- AlGa₂InO₆ [R-3], under biaxial strain of -0.75% in the (0001) plane: DD-RSH-CAM theoretical E_gap 6.17 eV
- In₂AgMg₄ [Cmmm]: r2SCAN partial DOS of Ag 4d states at E_F per eV and Ag atom 0.033, partial DOS of In 5s states at E_F per eV and In atom 0.10, partial DOS of In 5p states at E_F per eV and In atom 0.56